DFT results

Task: estimate the DFT-r2SCAN result for ScMn3C (space group Pm-3m).
Answer: calculated band gap 0.00 eV

Task: estimate the DFT-HSE06 result for tetragonal yttrium nickel iridium silicide YNiIrSi<sub>2</sub> (space group I-4m2, No. 119).
Answer: calculated band gap 0.00 eV

Q: What does MN15-L give for Sc3FeN (space group Pm-3m)?
A: The calculated band gap is 0.00 eV.

Task: estimate the PBEsol+D3(BJ) result for Mg3ZnSe4 (space group R-3m).
Answer: calculated band gap 1.02 eV